DFT results

crystal	symmetry	functional	average I nearest-neighbor distance [Å]
I₃InSn	C2/m, monoclinic	DFT-HSE06	3.129